Calculated properties

crystal; space group; method; result
LaMg5Ga2; Immm; r2SCAN; "volume of the unit cell (16 atoms) 366.9 Å³; volume per atom 22.93 Å³"
KVSe2; R3m; SevenNet-0 (machine-learned potential); "conventional cell volume (hexagonal axes, Z = 3) 292.5 Å³; volume per atom 24.37 Å³"